- tetragonal LaAgCuGe2(100) surface (space group #119), film thickness 4.3 Å: DFT-HSE06 calculated band gap 0.0 eV
- cubic Ti7NbN8 (space group #225): DFT-r2SCAN calculated band gap 0.0 eV
- orthorhombic Zr2TaNi4Si4 (space group #44): SOGGA calculated band gap 0.0 eV
- monoclinic NbMo2S3Te2Se (space group #8): HSE06+D3(BJ) calculated band gap 0.0 eV
- ZnNiFeGaO5 (space group P3m1): DFT-HSE06 calculated band gap 2.4 eV
- rhombohedral Ta2O3(SeO4)2 (space group #166): r2SCAN+rVV10 calculated band gap 3.4 eV
- rhombohedral Sc6VO12 (space group #148): DFT-HSE06 calculated band gap 0.0 eV
- monoclinic Rb2IrO2F4(110) surface (space group #12), film thickness 10.3 Å: DFT-PBEsol calculated band gap 0.0 eV
- hexagonal Zr3O (space group #182): DFT-HSE06 calculated band gap 0.0 eV
- defect chalcopyrite HgGa2Se4 (space group #82): r2SCANh calculated band gap 1.9 eV [measured: band gap 1.95 eV (defect chalcopyrite, 298 K)]
- Mg2Sc4Pd3Zn3 (space group Imm2): DFT-HSE06 calculated band gap 0.0 eV
- hexagonal ScCuSi (space group #189): DFT-HSE06 calculated band gap 0.0 eV
- orthorhombic Ga3AlP2As2 (space group #25), under 0.5 GPa pressure: DFT-HSE06 calculated band gap 1.9 eV
- tetragonal Mg3GeSe4 (space group #121): r2SCAN+rVV10 calculated band gap 1.3 eV
- zinc-blende BeS, under 4.5 GPa pressure: Hartree-Fock calculated band gap 10.4 eV [measured: BeS (F-43m) at ambient pressure: band gap 5.5 eV]
- hexagonal Mg3Cd (space group #194): DFT-r2SCAN calculated band gap 0.0 eV